First-principles data

IrMo2Nb3 (Cmmm) was studied in r2SCAN meta-GGA, where its shear modulus μ equals 101 GPa, its E equals 265 GPa, its Poisson's ratio σ equals 0.32, its theoretical density equals 11.1 g/cm^3, its bulk modulus under hydrostatic loading equals 241 GPa and its universal anisotropy factor A_U equals 0.31.

Within OFR2, Nb2Ga3 (Cmcm) (remark: doubtful: it includes the strain energy of another functional's geometry) is found to have a formation energy of -0.2 eV atom⁻¹.

NiTe6O13 (R-3) (300 K) was studied in r²SCAN+U, where its grain-interior phonon thermal conductivity parallel to a at 100 nm grain size equals 1.4 W/m-K, its b-axis κ_ph within one 100 nm crystallite equals 1.4 W/m-K and its grain-interior phonon thermal conductivity parallel to c at 100 nm grain size equals 1.2 W/m-K.

Within r²SCAN+rVV10, LiCl (100) on a hexagonal MoTe2 (0001) substrate, coincidence cell 2 is found to have an ideal work of separation of 0.232 J/m2, a shortest interatomic distance across the interface of 3.62 Å and a dipole-induced potential shift at the interface of -0.146 eV.

Within r²SCAN+SOC, PtPd2Fe (P4/mmm) is found to have a hardness parameter κ of 1.72, an upper bound on (BH)_max of 170 kJ/m³ and a net spin magnetization of 0.93 T.

Within r²SCAN+U+rVV10, VAgI4 (C2/m) is found to have a computed band gap in the presence of spin-orbit coupling of 0.00 eV.

Within r2SCAN meta-GGA, the 237Np Mössbauer parameters of NpIn2CsI6 (R3) is found to have a Np isomer shift relative to NpAl2 of 29 mm/s.

Within r²SCAN+rVV10, SrLaY2Se4 (P2/m) is found to have a density of states at the Fermi level of 0.44 per eV per atom.

Within r²SCAN+rVV10 with HSE06 band edges, Al on Y's site in Ba2YAlSe5 (P-1) is found to have a N_unpaired (q = +1) of 1 and a N_unpaired (q = 0) of 0.00.

Within r2SCAN meta-GGA, Sc4Pd3Au2 (C2/m) is found to have an occupation n_3d per Sc atom of 1.8, a mean energy of the filled scandium 3d states measured from the Fermi level of -2.39 eV, an occupation n_4d per Pd atom of 9.3, a mean energy of the filled palladium 4d states measured from the Fermi level of -3.25 eV, an occupation n_5d per Au atom of 9.6 and a mean energy of the filled gold 5d states measured from the Fermi level of -5.40 eV.

Sr2AgGe2Si (Fmmm) was studied in r2SCAN meta-GGA, where its worst-axis resistivity scaling figure of merit ρ_0 × λ equals 163 ×10⁻¹⁶ Ω m².

RhLi2Si2 (R-3m) was studied in r2SCAN meta-GGA, where its Bader partial charge averaged over Li sites equals 0.84 e, its Bader partial charge averaged over Rh sites equals -1.40 e and its Bader partial charge averaged over Si sites equals -0.14 e.

Within r²SCAN+rVV10, Ti2PaK3Te6 (C2/m) is found to have a mean energy of the filled titanium 3d states measured from the Fermi level of -1.60 eV, an occupation n_5s per Te atom of 1.7, a mean energy of the filled tellurium 5s states measured from the Fermi level of -11.39 eV, an occupation n_5p per Te atom of 4.7 and a mean energy of the filled tellurium 5p states measured from the Fermi level of -3.02 eV.

HfTi3C2 (Pm) was studied in DFT-LDA, where its density of states N(E) averaged over approximately E_F ± 0.2 eV equals 0.574 states/eV per atom.

Ti3Nb3Ge4 (Amm2) was studied in r2SCAN meta-GGA, where its formation energy equals -0.6 eV atom⁻¹.

Within r2SCAN meta-GGA, Pd2RbO3 (R-3m) (300 K) is found to have a lattice contribution to the thermal conductivity of 6.5 W/m-K, a κ_L (isotopically pure) of 6.8 W/m-K, a lattice contribution to the thermal conductivity with 100 nm grains of 4.9 W/m-K, a lattice thermal diffusivity α_L of 3.4 mm²/s, a volumetric specific heat at constant volume of 1.89 MJ/(m³ K) and an anharmonic phonon linewidth as a percentage of phonon frequency (weighted by heat capacity) of 1.1.

SrZrP2O8 (P-1) (300 K) was studied in r2SCAN meta-GGA, where its lattice contribution to the thermal conductivity equals 1.8 W/m-K, its κ_L (isotopically pure) equals 1.8 W/m-K, its lattice contribution to the thermal conductivity with 100 nm grains equals 1.6 W/m-K, its lattice thermal diffusivity α_L equals 0.86 mm²/s, its volumetric specific heat at constant volume equals 2.12 MJ/(m³ K) and its anharmonic phonon linewidth as a percentage of phonon frequency (weighted by heat capacity) equals 3.0.

AlFeY (Amm2) was studied in r2SCAN meta-GGA, where its elastic stiffness C11 equals 161 GPa, its elastic stiffness C12 equals 38.0 GPa, its elastic stiffness C13 equals 47.4 GPa, its elastic stiffness C22 equals 165 GPa, its elastic stiffness C23 equals 42.2 GPa and its elastic stiffness C33 equals 158 GPa.

Ba5B4O10F2 (C2/c) was studied in r2SCAN meta-GGA, where its electron mass 22° off the c-axis equals 0.71 m0, its conduction-band effective mass at 4° from [101] equals 0.87 m0 and its electron effective mass along the b axis equals 3.3 m0.

Within r²SCAN+U, WTaBa2O6 (Fm-3m) (300 K) is found to have a median MFP of heat-carrying phonons of 24 nm, a median group velocity of heat-carrying phonons of 2.8 km s⁻¹ and a median lifetime of heat-carrying phonons of 10 ps.

IrMgRbCl6 (P312) was studied in r2SCAN meta-GGA (remark: doubtful), where its hole eff. mass (directional harmonic avg.) equals 3.594 m0.

Within r²SCAN+U+rVV10, Cu2U3O8(CO3)2(OH)2·4H2O (P-1) is found to have a formation energy of -1.8 eV atom⁻¹.

AlInPt2Mg4 (P-6m2) was studied in r2SCAN meta-GGA, where its elastic stiffness C11 equals 174 GPa, its elastic stiffness C12 equals 95.5 GPa, its elastic stiffness C13 equals 47.3 GPa, its elastic stiffness C33 equals 135 GPa and its elastic stiffness C44 equals 42.5 GPa.

An yttrium self-interstitial (Y_i) in YAG (YAG) (Ia-3d) was studied in HSE06 hybrid DFT, where its triple donor level (+2/+3) above E_v equals 5.17 eV and its triple donor level (+2/+3) below E_c equals 1.13 eV.

A neutral gallium vacancy defect (VGa) in GaRhSc2 (Fm-3m) was studied in r2SCAN meta-GGA, where its net magnetic moment of the vacancy supercell relative to the pristine supercell equals 0.00 μ_B.

Within r2SCAN meta-GGA, RuNi3Ca2As4 (P-4m2) is found to have a formation energy of -0.7 eV atom⁻¹.

Ga4Pt4Ba (P4_2/nmc) was studied in r2SCAN meta-GGA, where its worst-axis resistivity scaling figure of merit ρ_0 × λ equals 23.9 ×10⁻¹⁶ Ω m².

Within r2SCAN meta-GGA, RhLuF7 (P2_1) is found to have an electron DOS mass m_de of 9.2 m0, an effective conduction band density of states (300 K) of 7e+20 cm⁻³, an energy separation to the next conduction band of the same spin of 0.00 eV, a separation between E_c↑ and E_c↓ of 1.96 eV, a valence-band hole effective mass of 23 m0 and a valence band DOS mass of 9.1 m0.

Within HSE06 hybrid DFT, BiMgSrF (P4/nmm) is found to have a computed electronic band gap of 1.4 eV.

Within r2SCAN meta-GGA, MgPt2Si (Cmcm) is found to have a density of states at the Fermi level of 0.22 per eV per atom.

Ba5P4 (Cmce) was studied in r²SCAN+SOC (remark: The undoped crystal's own electrons and holes change the coefficient by 10 μV/K or more up to 10¹⁸ per cm³ at 900 K, and the second set's often at heavier doping and lower temperature too. Those values hang on the gap, and on giving electrons and holes the same relaxation time. r2SCAN usually makes a gap too narrow. HSE06 gives these bands a gap of 1.52 eV), where its thermopower S (undoped, a direction, 600 K) equals 57 uV/K, its thermopower S (undoped, a direction, 900 K) equals 102 uV/K, its Seebeck coefficient S_b of the undoped material at 600 K equals 305 uV/K, its Seebeck coefficient S_b of the undoped material at 900 K equals 203 uV/K, its intrinsic Seebeck coefficient along the c axis at 600 K equals 636 uV/K and its intrinsic Seebeck coefficient along the c axis at 900 K equals 385 uV/K.

Within r²SCAN with HSE06 band edges, substitutional chlorine on the oxygen site (ClO) in scheelite-type calcium selenate (chemical potentials set by the host's decomposition products) is found to have a ΔE_f(q = 0) with the Fermi energy at the VBM of 3.56 eV and a ΔE_f(q = -1) with the Fermi energy at the VBM of 6.91 eV.